compound & space group & theory & result \\
\hline
MnNaCs$_{2}$ClF$_{5}$ & I4mm, No. 107 & PET-OMat-S+D3(BJ) (machine-learned potential) & unit cell volume (Z = 2) 396.0 Å³; volume per atom 19.80 Å³ \\
tin magnesium oxide (Sn$_{2}$MgO$_{3}$) & Pmn2$_{1}$, No. 31 & DFT-PBEsol & unit cell volume 222.2 Å³; number of atoms in the cell 12 \\
ordered InAs$_{0.6}$Sb$_{0.4}$ & I$\bar{4}$m2, No. 119 & DFT-PBEsol & cell volume V 613.5 Å³; number of atoms in the cell 20 \\
ordered CsAgI$_{0.5}$Br$_{1.5}$ & P$\bar{4}$m2, No. 115 & r²SCAN+rVV10 & volume of the unit cell 282.1 Å³; number of atoms in the cell 8 \\
LaCu intermetallic & P6$_{3}$/mmc, No. 194 & WC & unit cell volume (8 atoms) 190.7 Å³ \\
lanthanum gallium antimonide (La$_{8}$GaSb$_{5}$) & I$\bar{4}$, No. 82 & r²SCAN+rVV10 & unit cell volume (28 atoms) 897.4 Å³ \\
TiCoSn intermetallic & P6$_{3}$/mmc, No. 194 & DFT-PBEsol & unit-cell volume 90.49 Å³; number of formula units Z 2 \\
ZrTiSe4 & P2/m & rev-vdW-DF2 & unit cell volume 139.4 Å³; number of atoms in the cell 6; volume per atom 23.23 Å³ \\
hafnium zirconium oxide (HfZr$_{2}$O$_{6}$) & P$\bar{3}$m1, No. 164 & SevenNet-l3i5 (machine-learned potential) & unit cell volume (Z = 1) 101.0 Å³; volume per atom 11.22 Å³ \\
Cu$_{2}$Cr$_{6}$CN & Fm$\bar{3}$m, No. 225 & DFT-PBEsol & unit cell volume (Z = 4) 424.6 Å³ \\
ruthenium titanium germanide (Ru$_{2}$TiGe) & P6$_{3}$/mmc, No. 194 & DFT-HSE06 & volume of the unit cell (8 atoms) 119.6 Å³; volume per atom 14.95 Å³ \\
SnSiO$_{4}$ & Cmmm, No. 65 & DFT (LDA) & cell volume 116.0 Å³; number of formula units Z 2; volume per atom 9.667 Å³ \\
strontium gold magnesium phosphide (Sr$_{3}$Au$_{2}$Mg$_{2}$P$_{4}$) & P$\bar{3}$m1, No. 164 & DFT-PBEsol & conventional cell volume 248.5 Å³; number of formula units Z 1 \\
strontium aluminum plutonium oxide (SrAlPuO$_{6}$) & P$\bar{3}$1c, No. 163 & DFT-r2SCAN & unit cell volume 252.0 Å³; number of atoms in the cell 18; volume per atom 14.00 Å³ \\
ordered Y$_{2}$S$_{2}$Te$_{0.5}$Se$_{0.5}$ & C2/m, No. 12 & rev-vdW-DF2 & conventional cell volume (20 atoms) 567.5 Å³ \\
Y4PtSe3 & I4/mmm & optB86b-vdW & unit cell volume (Z = 2) 380.6 Å³ \\
ordered Ta$_{0.25}$Nb$_{0.75}$Mo & Pmm2, No. 25 & vdW-DF2 & unit-cell volume (8 atoms) 146.0 Å³ \\
AgIn intermetallic & C2/m, No. 12 & DFT-r2SCAN & unit cell volume 167.0 Å³; number of formula units Z 4 \\
potassium carbide (KC) & Immm, No. 71 & MACE-MPA-0 (machine-learned potential) & cell volume V (Z = 4) 211.9 Å³; volume per atom 26.49 Å³ \\
As$_{2}$O$_{5}$ & P2$_{1}$2$_{1}$2$_{1}$, No. 19 & DFT-r2SCAN & unit cell volume (Z = 4) 342.7 Å³; volume per atom 12.24 Å³ \\
rubidium platinum carbide (Rb$_{2}$PtC$_{2}$) & P$\bar{3}$m1, No. 164 & DFT (LDA) & cell volume (5 atoms) 123.4 Å³; volume per atom 24.69 Å³ \\
SiO$_{2}$ & P1, No. 1 & DFT-r2SCAN & unit cell volume (Z = 4) 204.8 Å³; volume per atom 17.06 Å³ \\
Mg4Rh2PtAu & R-3m & DFT-PBEsol & unit-cell volume (hexagonal axes, 24 atoms) 364.5 Å³ \\
calcium protactinium fluoride (CaPaF$_{6}$) & Fm$\bar{3}$m, No. 225 & DFT-r2SCAN & volume of the conventional unit cell 706.9 Å³; number of formula units Z 4 \\
Zn$_{5}$S$_{3}$SeTe & R3m, No. 160 & r²SCAN+D3(BJ)-ATM & unit-cell volume (hexagonal axes) 648.6 Å³; number of formula units Z 3; volume per atom 21.62 Å³ \\
ordered AlP$_{0.75}$As$_{0.25}$ & Amm2, No. 38 & optB86b-vdW & conventional cell volume 340.5 Å³; number of atoms in the cell 16 \\
BiLaO$_{2}$S & P3m1, No. 156 & DFT-r2SCAN & unit cell volume (Z = 1) 95.98 Å³ \\
N4IBr3Cl4 & P-1 & r²SCAN+D3(BJ) & cell volume V 342.1 Å³; number of formula units Z 1 \\
Y$_{2}$Au$_{2}$Zn intermetallic & Cmmm, No. 65 & DFT-PBEsol & conventional cell volume (10 atoms) 217.7 Å³ \\
lutetium gallium oxide (LuGaO$_{3}$) & R3c, No. 161 & MACE-MPA-0 (machine-learned potential) & volume of the unit cell (hexagonal axes, Z = 6) 347.4 Å³ \\
ruthenium germanide (Ru$_{2}$Ge$_{3}$) & P$\bar{4}$c2, No. 116 & vdW-DF3-opt2 & volume of the conventional unit cell (Z = 4) 307.6 Å³ \\
ScAgAuZn intermetallic & F$\bar{4}$3m, No. 216 & DFT-r2SCAN & unit cell volume 277.0 Å³; number of formula units Z 4; volume per atom 17.31 Å³ \\